DFT results

## Er$_2$Mn$_3$Rh$_4$B$_6$ (R$\bar{3}$m)
r2SCAN meta-GGA results
unit cell volume (hexagonal axes): 549.9 Å³
number of formula units Z: 3

## Hf5N4 (I4/m)
CHGNet 0.3.0 (machine-learned potential) results
unit cell volume: 232.1 Å³
number of atoms in the cell: 18

## VNi9Al2 (P4/mmm)
DFT (PBE) results
unit cell volume: 134.2 Å³
number of atoms in the cell: 12

## Ti$_3$Au$_2$In (P4/mmm)
r2SCAN meta-GGA results
unit cell volume: 106.1 Å³
number of formula units Z: 1
volume per atom: 17.69 Å³

## rock-salt BaTe (Fm-3m)
MACE-MPA-0 (machine-learned potential) results
unit cell volume (Z = 4): 355.3 Å³

## Td-WTe$_2$
r2SCAN-L results
unit cell volume (Z = 4): 336.1 Å³

## Sr$_{12}$Co$_{10}$O$_{27}$ (P1)
r2SCAN+U results
unit cell volume (49 atoms): 670.3 Å³

## BaZn$_2$O$_3$ (Immm)
r2SCAN meta-GGA results
unit cell volume: 160.0 Å³
number of atoms in the cell: 12

## AuCu$_5$P (P4/mmm)
vdW-DF3-opt2 results
unit cell volume (7 atoms): 92.74 Å³

## BaSrCu$_4$B$_4$O$_{12}$ (I422)
MACE-MPA-0 (machine-learned potential) results
remark: not the ground state
unit cell volume: 606.1 Å³
number of formula units Z: 2

## Pb2Mg2S3Se (Pmm2)
HISS+SOC results
unit cell volume: 234.2 Å³
number of atoms in the cell: 8
volume per atom: 29.28 Å³

## TaSiC$_2$ (P3m1)
PET-OMat-S (machine-learned potential) results
unit cell volume: 49.71 Å³
number of formula units Z: 1
volume per atom: 12.43 Å³

## Ga$_2$Sb$_2$Se$_3$ (R3m)
r2SCAN+D4 results
unit cell volume (hexagonal axes, Z = 3): 568.9 Å³

## CsGaS2-mC16 (C2/c)
r2SCAN meta-GGA results
unit cell volume (16 atoms): 505.3 Å³

## MgZnTe$_2$ (Pmn2$_1$)
OFR2 results
unit cell volume: 242.3 Å³
number of atoms in the cell: 8
volume per atom: 30.29 Å³

## PbZnO$_3$ (R$\bar{3}$)
r2SCAN+rVV10 results
unit cell volume (hexagonal axes): 364.2 Å³
number of atoms in the cell: 30
volume per atom: 12.14 Å³

## Hg$_4$Se$_3$S (Amm2)
AM05 results
unit cell volume (16 atoms): 463.3 Å³
volume per atom: 28.96 Å³

## GdTaS$_4$ (C2/c)
SevenNet-0 (machine-learned potential) results
unit cell volume: 537.6 Å³
number of formula units Z: 4
volume per atom: 22.40 Å³

## Pb$_2$Bi$_2$Te$_5$ (P$\bar{3}$m1)
vdW-DF3-opt2 results
unit cell volume: 310.7 Å³
number of atoms in the cell: 9
volume per atom: 34.52 Å³

## BaCa$_4$Se$_5$ (R$\bar{3}$m)
r2SCAN meta-GGA results
unit cell volume (hexagonal axes): 842.4 Å³
number of formula units Z: 3
volume per atom: 28.08 Å³

## FeReSiO$_7$ (R3)
r2SCAN+U results
unit cell volume (hexagonal axes): 499.8 Å³
number of atoms in the cell: 30
volume per atom: 16.66 Å³

## CaAgSeCl (R-3m)
DFT-LDA results
unit cell volume (hexagonal axes): 541.2 Å³
number of atoms in the cell: 24
volume per atom: 22.55 Å³

## RhNi$_3$Al$_4$ (Im$\bar{3}$m)
HSE06 hybrid DFT results
unit cell volume (Z = 2): 195.0 Å³

## Ru$_4$NiCu$_5$ (P3m1)
DFT (PBEsol) results
unit cell volume: 123.3 Å³
number of formula units Z: 1